Q: What does DFT-r2SCAN give for CaAuBi (P63mc)?
A: The magnetic moment per formula unit is 0.00 μB.

Q: What does DFT-r2SCAN give for Sm3Os intermetallic (Pnma, #62) (remark: 4f moments left out)?
A: The total magnetic moment is 0.00 μB/formula unit.

Q: What does DFT-PBEsol give for the molybdenum technetium hydride Mo2TcH (P-3m1, #164)?
A: The net magnetic moment is 0.00 μB/formula unit.

Task: estimate the DFT-HSE06 result for CrCu5 intermetallic (Cmmm, #65) (remark: not the ground state).
Answer: magnetic moment 4.42 μB per formula unit

Task: estimate the DFT-r2SCAN result for Hf2Mn3Ru intermetallic (P6_3/mmc, #194).
Answer: net moment 0.00 μB/formula unit

Q: What does HSEsol give for MnTe (P63/mmc) (remark: not the ground state)?
A: The net magnetic moment is 4.62 μB/formula unit.

Task: estimate the r²SCAN+U result for SmCrTeO6 (P-31c, #163) (remark: 4f moments left out).
Answer: magnetic moment 0.00 μB/formula unit

Q: What does DFT (LDA) give for LaPt4Pb12 intermetallic (Im-3, #204)?
A: The total spin moment per formula unit is 0.00 μB.